First-principles data

diffusion Monte Carlo on cohesion (with LDA's fixed nodes, against r2SCAN) gives MgBeSe₂ (space group I4̄2d, No. 122) a diffusion Monte Carlo correction to the cohesive energy of -0.08 eV/atom.